First-principles data

Compound	Symmetry	Method	Bare Drude plasma energy [eV]	Minimum Drude plasma frequency over polarization directions [eV]	Lowest plasmon frequency [eV]	Fraction of incident sunlight absorbed by an opaque specimen [%]	Daylight transmittance of a 10 nm film [%]	Width of the energy range where the principal components of Re ε differ in sign [eV]
AuGeZr	Pnma	DFT-r2SCAN	2.95	2.53	16.56	48	21	0.00